Calculated properties

r²SCAN+U gives CsPuHBr6 (P1) a sizes of spin moments (with spin-orbit coupling, Pu) of 3.80 μB.
HSE06 gives the rubidium sodium cadmium telluride RbNaCdTe2 (P2/c) a computed band gap of 2.26 eV.
r²SCAN+rVV10 predicts that the thallium bromide TlBr2 (I4_1/a) has an energy above hull of 5 meV/atom, a cohesive energy of 2.48 eV/atom, a density of 5.73 g/cm³ and a formation energy with spin-orbit coupling of -0.673 eV/atom.
PBEsol+DMFT gives the Fe-Li compound Fe5Li (P4/mmm) a largest lasting moment of a d shell in the paramagnet of 2.043 μB and a largest instantaneous moment of a d shell of 2.492 μB.
r²SCAN gives the niobium ruthenium rhodium germanide NbRuRhGe (I-4m2) (remark: metallic, and in good metals electrons carry most of the heat) a bulk over shear modulus of 3.82, a longitudinal sound speed of 5.61 km/s, a transverse sound speed of 2.47 km/s, a mean sound speed of 2.79 km/s, a Debye temperature of 339 K and a minimum lattice thermal conductivity of 0.98 W/(m K).
r²SCAN gives Mg2CdO3 (Cc) (remark: signs depend on the cell's orientation) a second-harmonic coefficient (d33) of 5.89 pm/V, a second-harmonic coefficient (d12) of 2.49 pm/V, a second-harmonic coefficient (d11) of -2.28 pm/V, a second-harmonic coefficient (d32) of -1.06 pm/V, a second-harmonic coefficient (d31) of -1.03 pm/V and a second-harmonic coefficient (d13) of 0.09 pm/V.
HSE06 with spin–orbit coupling gives holes in the valence band of calcium cyanate (R3c) a highest power factor over relaxation time (300 K) of 25 ×10¹⁰ W/(m K² s), a highest power factor over relaxation time (600 K) of 22 ×10¹⁰ W/(m K² s) and a highest power factor over relaxation time (900 K) of 21 ×10¹⁰ W/(m K² s).
r²SCAN predicts that K4Al3Si3O12Cl sodalite has an energy above hull of 3 meV/atom, a cohesive energy of 5.72 eV/atom and a density of 2.28 g/cm³.
r²SCAN gives gallosilicate sodalite Na4Ga3Si3O12Cl a largest Pockels coefficient of 0.86 pm/V, a largest n3r of 3.08 pm/V, a largest n3r over the permittivity along the field of 0.60 pm/V and a refractive index of 1.53.
HSE06 predicts that Al on Zn's site next to F on O's site in wurtzite ZnO (P63mc) has a net spin moment (charge +2) of 0 μB.
r²SCAN+rVV10 gives C12H15ClN2OS (P-1) a mean Bader basin volume (C) of 9.3 Å³, a mean Bader basin volume (H) of 6.3 Å³, a mean Bader basin volume (O) of 16.0 Å³, a mean Bader basin volume (N) of 12.8 Å³, a mean Bader basin volume (S) of 27.8 Å³ and a mean Bader basin volume (Cl) of 33.2 Å³.
r²SCAN gives Cu2SnTe2S (Imm2) a volume of 25.6 Å³ per atom.
r²SCAN+rVV10 predicts that amorphous Si0.86Ti0.14O2 (remark: a learned potential made the glass; the cells have voids) has a harmonic heat capacity (500 K) of 0.941 J/(g K) and a harmonic heat capacity (600 K) of 1.00 J/(g K).
r²SCAN+rVV10 predicts that ReCl2F6 (Pc) has an other spins edge below the valence band top of 0.28 eV and an other spins edge above the conduction band bottom of 0.37 eV.
r²SCAN+rVV10 gives the tantalum molybdenum telluride Ta2MoTe6 (C2/m) a states at Fermi level with spin-orbit coupling of 0.27 per eV per atom.
r²SCAN predicts that bcc elemental magnesium has a resistivity at 300 K of 6.4 μΩ cm. When Mg (hcp, P63/mmc) is measured, the resistivity is 4.46 μΩ cm (273 to 293 K).
r²SCAN with HSE06 band edges predicts that O-site F in tetragonal rutile tin(IV) oxide (in the growth that favours it most) (remark: further charges may be stable) has a formation energy with Fermi level in mid gap of -1.00 eV.
r²SCAN predicts that Li2EuSi (Pmmn) has a computed band gap of 0.00 eV.
r²SCAN+rVV10 gives the cobalt iron telluride CoFeTe4 (P2/m) a net moment of 0.00 μB per atom.
HSE06 with spin–orbit coupling predicts that n-type conduction in BeCdSi2As4 (I-4) has a Seebeck coefficient at 900 K (doping 1e+18 per cm³) of -690 μV/K, a Seebeck coefficient at 900 K (doping 1e+19 per cm³) of -492 μV/K, a Seebeck coefficient at 900 K (doping 1e+20 per cm³) of -299 μV/K and a Seebeck coefficient at 900 K (doping 1e+21 per cm³) of -136 μV/K.
r²SCAN+rVV10 predicts that C30H30CoN4O10 (P-1) has an electrons per atom (filled shells, N 2p) of 2.5, a band centre from the valence band top (filled shells, N 2p) of -7.98 eV, an electrons per atom (filled shells, H 1s) of 0.6, a band centre from the valence band top (filled shells, H 1s) of -6.36 eV, an electrons per atom (filled shells, Co 3d) of 7.2 and a band centre from the valence band top (filled shells, Co 3d) of -1.73 eV.
r²SCAN gives the Mn-Fe-Pt compound MnFe2Pt (I4/mmm) an electrons per atom (filled shells, Mn 3d) of 5.5, a band centre from the Fermi level (filled shells, Mn 3d) of -3.64 eV, an electrons per atom (filled shells, Fe 3d) of 6.6, a band centre from the Fermi level (filled shells, Fe 3d) of -3.13 eV, an electrons per atom (filled shells, Pt 5d) of 9.0 and a band centre from the Fermi level (filled shells, Pt 5d) of -4.32 eV.
HSE06 gives amorphous Si0.45Ta0.43Y0.12O2.155 (remark: a learned potential made the glass) a computed gap with tail states of 5.076 eV.
r²SCAN+rVV10 gives K2Pa2Se5 (Cmce) a magnetisation of 0.094 T.